We ran r2SCAN+U+rVV10 on Ba₂VBr₆ (space group P2₁/c) and found that its magnitude of the V quadrupole coupling constant is 1.57 MHz and its highest pure quadrupole resonance frequency of vanadium is 0.305 MHz.
When ZrMoSi (space group I4/mmm) is calculated with r²SCAN, the magnitude of the Mo quadrupole coupling constant is 0.569 MHz, the highest pure quadrupole resonance frequency of molybdenum is 0.162 MHz, the zz component of the Si electric-field-gradient tensor in its principal axis system is -0.21 ×10²¹ V/m² and the ηQ(Si) is 0.01.
We ran r2SCAN+rVV10 on SrHAt (space group P4/nmm) and found that its magnitude of the H quadrupole coupling constant is 0.0046 MHz, its highest pure quadrupole resonance frequency of hydrogen is 0.0034 MHz, its zz component of the At electric-field-gradient tensor in its principal axis system is 0.092 ×10²¹ V/m² and its ηQ(At) is 0.00.
When KCoAu3(CN)6 (space group P312) is calculated with r²SCAN, the magnitude of the Co quadrupole coupling constant is 116 MHz, the highest pure quadrupole resonance frequency of cobalt is 24.8 MHz, the ηQ(C) is 0.05, the zz component of the N electric-field-gradient tensor in its principal axis system is -6.30 ×10²¹ V/m² and the ηQ(N) is 0.05.
We ran r²SCAN on V₂MoO₈ (space group C2/m) and found that its magnitude of the Mo quadrupole coupling constant is 3.46 MHz and its highest pure quadrupole resonance frequency of molybdenum is 0.984 MHz.
We ran r²SCAN on Ti₄TaNb₂ (space group P-1) and found that its magnitude of the Nb quadrupole coupling constant is 30.2 MHz and its highest pure quadrupole resonance frequency of niobium is 4.92 MHz.
When Au₅Ge₂Sb₂ (space group C2/m) is calculated with r²SCAN, the magnitude of the Sb quadrupole coupling constant is 158 MHz and the highest pure quadrupole resonance frequency of antimony is 47.0 MHz.
We ran r²SCAN on Ba₂Mg₆AgAl (space group R-3m) and found that its magnitude of the Al quadrupole coupling constant is 0.894 MHz and its highest pure quadrupole resonance frequency of aluminum is 0.268 MHz.
We ran r²SCAN on Na3HfV2S6 (space group C2/m) and found that its magnitude of the V quadrupole coupling constant is 5.89 MHz and its highest pure quadrupole resonance frequency of vanadium is 1.22 MHz.
We ran r²SCAN on Ca₃MnSc₃Se₈ (space group R-3m) and found that its magnitude of the Mn quadrupole coupling constant is 2.47 MHz, its highest pure quadrupole resonance frequency of manganese is 0.740 MHz, its zz component of the Sc electric-field-gradient tensor in its principal axis system is 1.20 ×10²¹ V/m², its ηQ(Sc) is 0.07, its magnitude of the Sc quadrupole coupling constant is 6.38 MHz and its highest pure quadrupole resonance frequency of scandium is 1.37 MHz.
When KInCr₂O₈ (space group R-3) is calculated with r²SCAN, the magnitude of the In quadrupole coupling constant is 14.1 MHz, the highest pure quadrupole resonance frequency of indium is 2.36 MHz, the zz component of the Cr electric-field-gradient tensor in its principal axis system is -0.46 ×10²¹ V/m², the ηQ(Cr) is 0.00, the magnitude of the Cr quadrupole coupling constant is 1.67 MHz and the highest pure quadrupole resonance frequency of chromium is 0.833 MHz.
When Fe14GaAl (space group Cmmm) is calculated with r²SCAN, the magnitude of the Al quadrupole coupling constant is 4.31 MHz and the highest pure quadrupole resonance frequency of aluminum is 1.26 MHz.
When CoPt₂Zn (space group Cmmm) is calculated with r²SCAN, the magnitude of the Zn quadrupole coupling constant is 7.19 MHz and the highest pure quadrupole resonance frequency of zinc is 2.02 MHz.
We ran r²SCAN on PdCuAu₅ (space group Cmmm) and found that its magnitude of the Cu quadrupole coupling constant is 6.65 MHz and its highest pure quadrupole resonance frequency of copper is 3.35 MHz.
We ran r2SCAN+rVV10 on RbMgCd3Sb3 (space group Pmm2) and found that its magnitude of the Mg quadrupole coupling constant is 5.19 MHz and its highest pure quadrupole resonance frequency of magnesium is 1.45 MHz.
We ran r2SCAN+rVV10 on C₇H₅CuN₆S (space group P2₁/c) and found that its magnitude of the S quadrupole coupling constant is 35.5 MHz and its highest pure quadrupole resonance frequency of sulfur is 17.9 MHz.